Computed values

Au3Cu in Pm-3m
functional: MS1
volume of the unit cell (4 atoms): 62.26 Å³
volume per atom: 15.56 Å³

Nb6InBi in No. 200
functional: PBEsol
unit cell volume: 148.0 Å³
number of formula units Z: 1

LaZnNO in No. 129
functional: SevenNet-0+D3(BJ) (machine-learned potential)
unit cell volume (8 atoms): 115.1 Å³

ruthenium monohydride in No. 225
functional: PBE
unit cell volume (Z = 4): 63.84 Å³

alpha-molybdenum digermanide
functional: PBEsol
unit-cell volume (12 atoms): 185.7 Å³

Sr4NiPtCu2 in No. 187
functional: r2SCAN
volume of the unit cell (Z = 1): 249.3 Å³
volume per atom: 31.16 Å³

Sr2AgGaO4 in No. 123
functional: PBE
unit cell volume (Z = 1): 126.0 Å³

bismuth oxyselenide in No. 139
functional: LDA
volume of the unit cell: 183.1 Å³
number of formula units Z: 2
volume per atom: 18.31 Å³

RhPt2Zn3 in No. 123
functional: PBEsol
unit cell volume: 81.68 Å³
number of atoms in the cell: 6

ordered In0.5Ga0.5N in No. 187
functional: r2SCAN
cell volume V (4 atoms): 52.71 Å³

HfTaSiGe in No. 11
functional: PBEsol
volume of the unit cell: 131.8 Å³
number of formula units Z: 2

L12 NbZn3
functional: PBEsol
volume of the unit cell (4 atoms): 58.32 Å³

copper cobalt tin sulfide in No. 42
functional: PBEsol
conventional cell volume (32 atoms): 598.3 Å³

Ba2PbCeO6 in No. 148
functional: HSE06
cell volume V (hexagonal axes, 30 atoms): 486.6 Å³

GeSi5 in No. 12
functional: r2SCAN
unit cell volume: 492.9 Å³
number of atoms in the cell: 24

MnCo2Ni2Al5 in No. 166
functional: r2SCAN
cell volume V (hexagonal axes): 362.7 Å³
number of formula units Z: 3

ScInGaAlS6 in No. 146
functional: PBE
volume of the conventional unit cell (hexagonal axes): 602.4 Å³
number of atoms in the cell: 30
volume per atom: 20.08 Å³

BaPbSc4O8 in No. 6
functional: SevenNet-l3i5 (machine-learned potential)
unit-cell volume: 265.6 Å³
number of formula units Z: 1
volume per atom: 18.97 Å³

w-BN in P63mc
functional: PET-OMat-S (machine-learned potential)
volume of the unit cell (4 atoms): 23.85 Å³

Pb3Se2I2 in C2/m
functional: PET-MAD-S 1.6 (machine-learned potential)
unit cell volume: 528.9 Å³
number of atoms in the cell: 14

indium arsenide in No. 194
functional: SevenNet-l3i5 (machine-learned potential)
unit-cell volume: 97.36 Å³
number of atoms in the cell: 4
volume per atom: 24.34 Å³

LaNiO3 in No. 167
functional: PBE
volume of the conventional unit cell (hexagonal axes, Z = 6): 344.4 Å³

tetragonal BiOI in P4/nmm
functional: r2SCAN
volume of the unit cell: 154.3 Å³
number of atoms in the cell: 6
volume per atom: 25.72 Å³

Sn3Si4C3Ge4 in R3m
functional: rVV10
conventional cell volume (hexagonal axes): 807.4 Å³
number of formula units Z: 3
volume per atom: 19.22 Å³